DFT results

Cd3Zn3S2Se4 in P3m1 by N12 -> formation enthalpy -0.57 eV atom⁻¹
YZn electrode on a-SiO2 by r²SCAN with HSE06 band edges (remark: a learned potential made the glass; doubtful) -> hole injection barrier 5.83 eV
Mg6FeRh3B20 in #6 by DFT (r2SCAN) -> max. atomic moment 2.64 μB, magnetization 0.14 T, abs(P(EF)) 32 %, magnetic energy difference ΔE = E_other − EFM (lowest-energy other order) 14 meV per magnetic atom
AsS2 in #4, neutral vacant S site, under S-rich growth conditions, 2a site at x = 0.36, y = 0.79, z = 0.69 by r²SCAN+rVV10 -> formation energy before relaxation 1.51 eV, change in net magnetisation 0.0 μB
Au(111) on top of Mo2C(110) by r²SCAN+rVV10 -> W_sep 3.11 J m-2, work of adhesion Wad (at most 2γ_metal) 2.45 J m-2, wetting angle θ 0 deg, interfacial separation 1.98 Å
IrRh2Pt12 in #87, pressurized to 20 GPa by DFT (r2SCAN) -> mean density of states in a window of roughly ±0.4 eV centred on EF 1.379 states/eV per atom
Pt6SnPb5 in #155, -1.5% (0001) biaxial strain by OFR2 -> mean density of states in a window of roughly ±0.4 eV centred on EF 0.443 states/eV per atom, strain energy 6.666 meV per atom, average in-plane stress (tensile positive) -3.232 GPa
SrAlB3O7 in #67, calculated at 600 K by DFT (r2SCAN) -> median free path of the heat carriers 7.9 nm, median phonon group velocity (heat-carrying modes) 4.2 km s⁻¹, median lifetime of heat-carrying phonons 2.9 ps
CaCo2O4 in Pnma, La on Ca's site by r²SCAN with HSE06 band edges (remark: further charges may be stable) -> full width at half maximum of the emission band at 300 K for hole capture at charge 0 0.35 eV
YIn3S6 in P21/m, Fe on In's site, site 2e at 0.98 0.25 0.7 by r²SCAN with HSE06 band edges (remark: further charges may be stable) -> (3+/0) thermodynamic transition level above the valence band edge 0.41 eV, (3+/0) thermodynamic transition level below the conduction band edge 1.57 eV, (0/-) thermodynamic transition level above the valence band edge 1.90 eV, (0/-) thermodynamic transition level below the conduction band edge 0.08 eV
TaN(10-11) (P-6m2)/Th2N2Te(101) by r²SCAN+rVV10 -> shortest interatomic distance across the interface 2.01 Å, interface dipole 2.86 eV
La2YGa2 in P4/mbm by DFT (r2SCAN) -> per-atom electron population of the occupied Ga(4s) states 1.2, mean energy of the filled gallium 4s states measured from the Fermi level -5.67 eV, per-atom electron population of the occupied Ga(4p) states 2.3, mean energy of the filled gallium 4p states measured from the Fermi level -1.17 eV
Ca2Sn2O5Cl2 in #139 by hybrid DFT (HSE06) -> calculated smallest direct band-gap energy Eg,dir 3.98 eV, calculated band gap with SOC 3.35 eV
LiPbF3 in #161 by DFT (r2SCAN) -> F-site Vzz 2.52 ×10²¹ V/m², (Vxx − Vyy)/Vzz at the F site 0.97
Ca2Pt4InGe3 in #115 by DFT (r2SCAN) -> bulk resistivity times mean free path along the axis where the product is largest 37.7 ×10⁻¹⁶ Ω m²
Sn2Si5C in #82, +3.6% (001) biaxial strain by hybrid DFT (HSE06) -> calculated band gap Eg 0.30 eV
ordered Zr0.5Ti0.5Al in #123 by DFT (r2SCAN) -> CIE 1976 lightness 75, CIELAB a* 1, CIE b* 0.00, chroma in the CIE L*a*b* colour space 1
HfTi5Ru6 in #71 by DFT (r2SCAN) -> distance between the nearest titanium and ruthenium atoms 2.62 Å, distance between the nearest hafnium and ruthenium atoms 2.70 Å
C17H16N2 in #2, O dopant on a N site, Wyck. 2i, x/a = 0.17, y/b = 0.87, z/c = 0.19 by r²SCAN+rVV10 with HSE06 band edges -> zero-phonon line for electron capture in charge state +1 2.66 eV, lattice relaxation energy for electron capture by the +1 charge state 0.26 eV, ⟨ħω⟩ (e⁻ capture, initial q = +1) 128 meV, classical ΔEb for nonradiative electron capture at charge +1 5.68 eV, luminescence band maximum for radiative capture of an electron by the defect with charge +1 2.41 eV, PL FWHM (300 K, electron capture, initial charge +1) 0.43 eV
Cu2InAlSe3S in P1, (01-1) surface, ending in Cu over S and, on the other side, ending in Se over In by DFT (r2SCAN) -> mean specific surface energy 0.44 J m-2, mean tensile surface stress averaged over in-plane directions -0.1 N/m
Ba2MgAg6Zn in #12 by DFT (r2SCAN) -> Ba 5d contribution to N(EF) in states per eV per Ba atom 1.00, Ag 4d contribution to N(EF) in states per eV per Ag atom 0.048, Zn 3d contribution to N(EF) in states per eV per Zn atom 0.010
Mg2Au4Ga in #12 by DFT (r2SCAN) -> plasma frequency 6.38 eV, √⟨v_F²⟩ 10.2 ×10⁵ m/s, electrical resistivity times electron MFP 13.0 ×10⁻¹⁶ Ω m², ωp,min 5.39 eV, maximum Drude plasma frequency 7.24 eV, ρ0λ along the best axis 10.5 ×10⁻¹⁶ Ω m²
pre-perovskite PbTiO3 in #87, (001) slab, terminated by PbTiO3 over PbTiO3, from the bulk band edges by DFT (r2SCAN) -> VBM depth below vacuum 5.85 eV [expt.: PbTiO3 (P4mm): surface ionisation energy 6.9 eV (valence band maximum relative to vacuum)]
CaAg2SiTe4 in #121, n-type conduction by HSE06 + spin-orbit coupling -> peak τ-scaled power factor σS²/τ at 300 K under the constraint abs(S) ≥ 100 μV K⁻¹ 5.1 ×10¹⁰ W/(m K² s)
TaNiGa in #216, calculated at 600 K by DFT (r2SCAN) -> size of cubic forces relative to harmonic forces in per cent for classical thermal motion 17, percentage contribution of four-phonon processes to the scattering of heat-carrying phonons 7, percentage contribution of tunneling to thermal conductivity 1
Ti2Si2O7 in #15 by r²SCAN+U -> G 68 GPa, Young modulus 180 GPa
MgSb in #61 by r²SCAN+rVV10 -> Mg-projected mean phonon frequency 202 cm^-1, Sb-projected mean phonon frequency 105 cm^-1
LaAcCuO4 in I4mm by DFT (r2SCAN) -> mh* (ab plane) 1.5 m_e, m*h,∥c 2.6 m_e
MgAg2SiSSe3 in #8, Cd dopant on an Ag site, 1/8 substitution by hybrid DFT (HSE06) -> calculated largest energy gap near the Fermi level 1.633 eV, calculated gap between the highest occupied and lowest unoccupied levels 0.000 eV
RbLiHfF6 in #163 by DFT (r2SCAN) -> ΔE(VB1–VB2) 0.00 eV
Cd2ZnSe3 in I-4m2, at 6 GPa by Stillinger-Weber (force field) -> V/N 23.7 Å³ per atom
PbHfO3 in #46, shear strain of +4.5% between the [001] and [010] directions by hybrid DFT (HSE06) -> CBM effective mass 0.41 m_e